Task: estimate the r²SCAN+rVV10 result for YSI in Pmmn, No. 59.
Answer: density of states effective mass of holes 1.8 m₀, effective density of states in the valence band at 300 K 6.1e+19 cm⁻³ and valence-band separation Ev1 − Ev2 0.00 eV

Q: What does r2SCAN give for MgHf2Zr3N6 in C2/m, No. 12?
A: The imaginary dielectric function ε2 (interband only) at 0.5 eV is 4.0, the imaginary dielectric function ε2 (interband only) at 0.75 eV is 20, the imaginary dielectric function ε2 (interband only) at 1 eV is 39, the imaginary dielectric function ε2 (interband only) at 1.25 eV is 30, the imaginary dielectric function ε2 (interband only) at 1.5 eV is 12 and the imaginary dielectric function ε2 (interband only) at 2 eV is 3.4.

Q: What does r2SCAN give for FrV2SbO8 in P-3?
A: The electric field gradient Vzz at Sb is -0.24 ×10²¹ V/m², the EFG asymmetry (Sb) is 0.00, the absolute value of the nuclear quadrupole coupling constant of antimony is 3.19 MHz and the frequency of the uppermost Sb NQR line is 0.958 MHz.

Task: estimate the rVV10 result for rhombohedral Sb2Te3 in R-3m (-1.6% uniaxial strain along [1-100]).
Answer: softest optical mode frequency at q = 0 (negative if unstable) 45.47 cm^-1

Q: What does r2SCAN give for BaFeRhAs2 in I-4m2, No. 119?
A: The plasma frequency ωp is 2.18 eV, the square root of the mean-square Fermi velocity is 2.36 ×10⁵ m/s, the bulk resistivity × electron mean free path is 26.4 ×10⁻¹⁶ Ω m², the minimum plasma energy ħω_p is 1.98 eV, the maximum plasma frequency is 2.28 eV and the ρ × λ (best axis) is 24.4 ×10⁻¹⁶ Ω m².

Q: What does r2SCAN give for LaPdAuAl2 in P4/nmm, No. 129?
A: The heat of formation is -0.83 eV atom⁻¹.

Task: estimate the r²SCAN+rVV10 result for Tl2Ga2Te3 in C2/m, No. 12.
Answer: Tl-6s N(EF) per eV per Tl atom 0.002, Tl-6p N(EF) per eV per Tl atom 0.019, Ga-4s N(EF) per eV per Ga atom 0.009, Ga-4p N(EF) per eV per Ga atom 0.003, Te-5s N(EF) per eV per Te atom 0.001 and Te-5p N(EF) per eV per Te atom 0.008

Q: What does r²SCAN+rVV10 with HSE06 band edges give for the cubic TbHg (110)/M-LiTa3O8 (110) interface (remark: this method failed a lab check: a barrier's change between two metals on one substrate; 4f levels left out)?
A: The Schottky barrier to the conduction band is 0.423 eV and the Schottky barrier to the valence band is 4.48 eV.

Q: What does r²SCAN+rVV10 give for TlSrAsS4 in P21/m, No. 11?
A: The cell volume per atom is 26.3 Å³/atom.

Task: estimate the r²SCAN+U result for the (010) surface of ZnNi4O5 in Immm (ending in ZnNi4O5 over ZnNi4O5).
Answer: surface relaxation Δz of the outer O atoms (relative to the slab center, outward positive) -0.01 Å, surface relaxation Δz of the outer Ni atoms (relative to the slab center, outward positive) -0.04 Å and surface relaxation Δz of the outer Zn atoms (relative to the slab center, outward positive) -0.02 Å

Q: What does HSE06 give for an As substitutional on Se in Y2Se3 in Fddd, No. 70 (Wyckoff site 32h, x = 0.12, y = 0.37, z = 0.21)?
A: The charge-state transition level (3+/+) referenced to the VBM is 0.28 eV, the charge-state transition level (3+/+) under the CBM is 1.79 eV, the charge-state transition level (+/0) referenced to the VBM is 0.62 eV, the charge-state transition level (+/0) under the CBM is 1.46 eV, the charge-state transition level (0/−) referenced to the VBM is 0.88 eV and the charge-state transition level (0/−) under the CBM is 1.20 eV.

Q: What does HSE06 give for a random solid solution of In0.631Al0.369P in F-43m, No. 216?
A: The theoretical energy gap including spin-orbit interaction is 2.27 eV and the theoretical band gap bowing parameter is 0.69 eV.

Task: estimate the DD-RSH-CAM result for Li4SrBi2 in C2/m.
Answer: lowest photon energy hν with α ≥ 10 μm⁻¹ 2.037 eV, reflectivity at 589 nm 41.47 %, refractive index at a wavelength of 589 nm 4.536, extinction coefficient at 589 nm 0.592, refractive index at a wavelength of 193 nm 0.823 and extinction coefficient at 193 nm 1.944

Task: estimate the HSE06 result for C34H28Cl4Cu2N2O8 in P-1, No. 2.
Answer: max. abs. magnetic moment per Cu atom (within atomic spheres) 0.76 Bohr magnetons

Task: estimate the r2SCAN result for orthorhombic perovskite NaMgH3 (calculated at 300 K).
Answer: phonon thermal conductivity 6.0 W m⁻¹ K⁻¹, lattice contribution to thermal conductivity in the isotopically pure limit 6.1 W m⁻¹ K⁻¹, phonon thermal conductivity for a grain size of 100 nm 4.1 W m⁻¹ K⁻¹, lattice contribution to the thermal diffusivity 2.9 mm²/s, CV/V 2.09 MJ/(m³ K) and anharmonic phonon linewidth as a percentage of phonon frequency (weighted by heat capacity) 3.7

Q: What does r²SCAN shifted to the HSE06 gap give for KLaTiO4 in P4/nmm?
A: The ordinary index no at 589 nm (E ⊥ c) is 2.02 and the refractive index along the c axis at 589 nm is 2.09.